1. Ca6Bi3O2 [I4/mmm]: r²SCAN+rVV10 E_above_hull 84 meV/atom, cohesive energy E<sub>c</sub> 4.22 eV atom⁻¹, electronic density of states at the Fermi level N(E<sub>F</sub>) 0.39 per eV per atom, γ<sub>band</sub> 10.1 mJ/(mol K²), ρ 5.27 g/cc, energy of formation including the spin-orbit interaction -1.812 eV atom⁻¹
2. Cu<sub>4</sub>PtO<sub>5</sub> [P2/m]: r2SCAN meta-GGA entropy of lattice vibrations at 50 K 14 J/(mol K), entropy of lattice vibrations at 100 K 54 J/(mol K), entropy of lattice vibrations at 200 K 136 J/(mol K), entropy of lattice vibrations at 298 K 207 J/(mol K), entropy of lattice vibrations at 600 K 359 J/(mol K), entropy of lattice vibrations at 1000 K 481 J/(mol K)
3. Mg<sub>4</sub>PdBi [C2/c]: r2SCAN meta-GGA E_above_hull 68 meV/atom, cohesive energy E<sub>c</sub> 2.54 eV atom⁻¹, electronic density of states at the Fermi level N(E<sub>F</sub>) 0.32 per eV per atom, γ<sub>band</sub> 4.56 mJ/(mol K²), ρ 4.98 g/cc, energy of formation including the spin-orbit interaction -0.328 eV atom⁻¹
4. RuPtO<sub>4</sub> [P2<sub>1</sub>/c]: PBEsol+DMFT electronic specific heat coefficient 21.126 mJ/(mol K²)
5. a-Si<sub>0.87</sub>B<sub>0.13</sub>O<sub>1.94</sub>: r²SCAN+rVV10 (remark: a learned potential made the glass; the cells have voids) lattice vibrational entropy at room temperature 1.66 k_B per atom, ZPVE 108 meV/atom
6. Zr4AlGe7 [I-4m2]: r2SCAN meta-GGA E_above_hull 0.0 meV/atom, cohesive energy E<sub>c</sub> 5.10 eV atom⁻¹, electronic density of states at the Fermi level N(E<sub>F</sub>) 0.19 per eV per atom, γ<sub>band</sub> 5.4 mJ/(mol K²), ρ 6.87 g/cc
7. Zn<sub>3</sub>Al<sub>2</sub>Te<sub>6</sub> [R3]: r²SCAN+rVV10 constant-volume heat capacity at 50 K 112 J/(mol K), constant-volume heat capacity at 100 K 190 J/(mol K), constant-volume heat capacity at 200 K 244 J/(mol K), constant-volume heat capacity at 298 K 260 J/(mol K), constant-volume heat capacity at 600 K 271 J/(mol K), constant-volume heat capacity at 1000 K 273 J/(mol K)
8. MnIn<sub>4</sub>SnSe<sub>8</sub> [R3m]: r²SCAN+rVV10 E_above_hull 38 meV/atom, cohesive energy E<sub>c</sub> 3.44 eV atom⁻¹, electronic density of states at the Fermi level N(E<sub>F</sub>) 0.08 per eV per atom, γ<sub>band</sub> 2.5 mJ/(mol K²), ρ 5.79 g/cc, energy of formation including the spin-orbit interaction -0.646 eV atom⁻¹